Calculated properties

Compound  Space group  Functional  Remark  Net moment [μB/formula unit]
tetragonal NiMn2Fe3  P4/mmm  DFT (PBEsol)  another spin order may be lower  8.98
monoclinic Ru2SnTeS2  P2_1  DFT (PBE)  -  0.00
cubic Fe3CrV2Si2  Pn-3m  r2SCAN meta-GGA  -  0.74
hexagonal Hf2Cu3LiO6  P6_3/mcm  r2SCAN+U  -  0.00
cubic Er3CdN  Pm-3m  DFT (PBEsol)  another spin order may be lower  7.28
antiperovskite Er3InC  Pm-3m  HISS  not the ground state  9.04
monoclinic Au2WTa2Li  C2/m  r2SCAN meta-GGA  -  0.00
tetragonal Ni8Si  I4/mmm  HSEsol  -  5.35